DFT results

TiGeTe4 [Cmc2_1]
functional: vdW-DF3-opt2
total spin moment: 0.00 μB per formula unit

W2O5Cl2 [C2/m]
functional: r2SCAN+D4
total spin moment: 0.00 μB per formula unit

UPtIn [P-62m]
functional: r²SCAN
remark: other calculations of this phase find no net moment
total spin moment: 2.47 μB per formula unit

LiScSi2O6 [Pbcn]
functional: r²SCAN
total spin moment: 0.00 μB per formula unit

RbReF6 [R-3m]
functional: rMGGAC
total spin moment: 2.00 μB per formula unit

Nb2MnPd9 [P4/mmm]
functional: r2SCAN+rVV10
remark: other calculations of this phase find no net moment
total spin moment: 5.18 μB per formula unit

CdGa2HfN4 [P3m1]
functional: HSE06
total spin moment: 0.00 μB per formula unit

orthorhombic Ba2SiO4 [Pnma]
functional: HSE06
total spin moment: 0.00 μB per formula unit

Ba8Sn2P [C2/m]
functional: r²SCAN
total spin moment: 0.00 μB per formula unit

NdSc(BO3)2 [R-3]
functional: r²SCAN
remark: 4f moments left out
total spin moment: 0.00 μB per formula unit

Cs2CrF5 [P4/mmm]
functional: PBEsol
total spin moment: 0.00 μB per formula unit

La4Mg3W3O18 [P-1]
functional: HSE06
total spin moment: 0.00 μB per formula unit